1. (101) Al3Fe4 surface in #139, 8.7 Å thick film: HSE06 (remark: doubtful: it includes the strain energy of another functional's geometry) surface energy 1.84 J/m^2
2. (10-11) AlLaTeO6 surface in #149: r2SCAN (remark: may be polar) surface energy 1.35 J/m^2
3. (0001) AlAu surface in #193, 9.5 Å thick film: r2SCAN surface energy 1.01 J/m^2
4. (11-21) WSbI surface in #186: r²SCAN+rVV10 (remark: may be polar) surface energy 0.33 J/m^2
5. Ba2AgP in Fm-3m, (111) surface: r²SCAN+rVV10 surface energy 0.63 J/m^2
6. (0001) Al3Ir surface in #194, 7.7 Å thick film: r2SCAN surface energy 1.54 J/m^2
7. (20-1) Ti3S4 surface in #12: r2SCAN surface energy 0.42 J/m^2
8. Sr3Sc2Ir2O12 in P42/n, (100) surface: r2SCAN surface energy 1.20 J/m^2
9. (111) RuNbTa2 surface in #225: r2SCAN surface energy 3.11 J/m^2
10. (100) Ni2PtCo surface in #139, 9.0 Å thick film: HSE06 (remark: doubtful: it includes the strain energy of another functional's geometry) surface energy 1.62 J/m^2
11. C6H5O4N3 in P-1, (100) surface: r²SCAN+rVV10 surface energy 0.14 J/m^2
12. (311) L12 Rh3Sc surface, 3.5 Å thick film: PET-OMAD-S (machine-learned potential) surface energy 2.32 J/m^2
13. CaPdF4 in I4/mcm, (112) surface, ending in F over 2 F: r2SCAN surface energy 0.77 J/m^2
14. (100) SrSiN2 surface in #14: r2SCAN surface energy 0.67 J/m^2
15. (001) γ-phosphorus(V) nitride surface: r2SCAN (remark: may be polar) surface energy 1.82 J/m^2
16. KDyO2 in R-3m, (10-14) surface: r2SCAN surface energy 0.69 J/m^2
17. (111) CsCl-type ruthenium monosilicide surface in #221, top layer half a plane of Si, then Ru: r2SCAN surface energy 2.18 J/m^2
18. (2-1-12) FeMn4Ge3 surface in #162: r2SCAN surface energy 1.27 J/m^2
19. La2InGe2 in P4/mbm, (210) surface: r2SCAN surface energy 0.82 J/m^2
20. (103) Rh2TbSi2 surface in #139: r2SCAN surface energy 1.74 J/m^2
21. NaGdTi2O6 in Pmn21, (210) surface: r2SCAN surface energy 1.16 J/m^2
22. (301) Al5Ir3Os5Fe2Ta2ZrHf2 surface in #5, ISPIN = 1: r2SCAN surface energy 2.85 J/m^2
23. AgCO2F2 in P21/c, (100) surface, another cut: r2SCAN surface energy 0.14 J/m^2
24. (010) orthorhombic caesium lead bromide surface, top layer half a plane of Pb, then Br: r²SCAN+rVV10 surface energy 0.31 J/m^2
25. (0001) CoNb14B30 surface in #191: r2SCAN surface energy 2.37 J/m^2
26. (10-10) GaMnY3S7 surface in #173, top layer half a plane of Mn, then S: r2SCAN surface energy 0.68 J/m^2
27. (221) Ir3Cr surface in #221: r2SCAN surface energy 2.93 J/m^2
28. (121) Co4Fe9 surface in #87: r2SCAN surface energy 2.86 J/m^2
29. (11-20) BiCuAuIn surface in #156, 8.7 Å thick film: MS-PBEl (remark: doubtful: it includes the strain energy of another functional's geometry) surface energy 0.69 J/m^2
30. (111) Na3CsS10 surface in #14: r2SCAN (remark: perhaps lowered by a distortion) surface energy 0.20 J/m^2
31. (11-20) AuYO2 surface in #166, 12.4 Å thick film: r2SCAN surface energy 1.06 J/m^2
32. (110) ZrHf4C5 surface in #87, 5.2 Å thick film: PET-OMat-S (machine-learned potential) surface energy 2.69 J/m^2